First-principles data

- TlIBr (I4/mmm): r2SCAN+rVV10 distance to the next valence band 0.00 eV
- CsYbInSe3 (Cmcm): r2SCAN+rVV10 mean Bader charge (Cs) 0.81 e, mean Bader charge (Yb) 1.55 e, mean Bader charge (In) 0.97 e, mean Bader charge (Se) -1.11 e
- Fe5Ga3Si2 (Cmcm): DFT-r2SCAN largest spin moment within a sphere 2.44 μB, best other order less best altermagnet -83 meV per magnetic atom
- Y3MgAlS7 (P63), hole carriers: HSE06 + spin-orbit coupling Seebeck coefficient at 300 K (doping 1e+18 per cm³) 495 μV/K, Seebeck coefficient at 300 K (doping 1e+19 per cm³) 305 μV/K, Seebeck coefficient at 300 K (doping 1e+20 per cm³) 153 μV/K, Seebeck coefficient at 300 K (doping 1e+21 per cm³) 40 μV/K